Simulation summary

1. Al3 Ge2 Mg3 Rh1 (P-62m): r²SCAN electric field gradient V_zz at Al 1.32 ×10²¹ V/m², Al-site field-gradient asymmetry parameter 0.65, magnitude of e²qQ/h at the Al site 4.68 MHz, maximum aluminum nuclear quadrupole resonance (NQR) frequency 1.31 MHz
2. CdGeO3 ilmenite (R-3): r²SCAN electric field gradient V_zz at Cd 3.40 ×10²¹ V/m², Cd-site field-gradient asymmetry parameter 0.00, electric field gradient V_zz at Ge 1.17 ×10²¹ V/m², Ge-site field-gradient asymmetry parameter 0.00, magnitude of e²qQ/h at the Ge site 5.55 MHz, maximum germanium nuclear quadrupole resonance (NQR) frequency 0.925 MHz